Calculated properties

ZnGaAlO4 (Imma) / LDA / conventional cell volume 271.4 Å³ / number of formula units Z 4 / volume per atom 9.693 Å³
rock-salt GaP (Fm-3m) / MACE-MPA-0 (machine-learned potential) / conventional cell volume 134.6 Å³ / number of formula units Z 4 / volume per atom 16.82 Å³
BaMgCu₂Al₂ intermetallic (P3̄m1) / HISS+SOC / conventional cell volume (6 atoms) 132.3 Å³
palladium gallium arsenide PdGaAs (F4̄3m) / r²SCAN / conventional cell volume (12 atoms) 216.5 Å³
lanthanum scandium gold oxide LaScAu₂O₆ (P2/m) / SevenNet-0 (machine-learned potential) / conventional cell volume (Z = 1) 149.1 Å³
CdI2-type VCl₂ (P3̄m1) / GGA-PBE / conventional cell volume 74.43 Å³ / number of atoms in the cell 3
Mn2FeNi (Cmmm) / MEAM (force field) / conventional cell volume (8 atoms) 95.42 Å³
SrBa3Au4 (P3m1) / PET-OMAD-S (machine-learned potential) / conventional cell volume (8 atoms) 301.4 Å³
ZnCdSSe (R3m) / PET-MAD-S 1.6 (machine-learned potential) / conventional cell volume (hexagonal axes) 287.9 Å³ / number of formula units Z 3
Al₂B₄P₅N (C222) / MACE-MPA-0 (machine-learned potential) / conventional cell volume 313.2 Å³ / number of formula units Z 2 / volume per atom 13.05 Å³
Er3Cu4Sn4 (Immm) / r²SCAN / conventional cell volume (Z = 2) 442.0 Å³
aluminum sulfide Al₃S₂ (R32) / LDA / conventional cell volume (hexagonal axes, 15 atoms) 350.3 Å³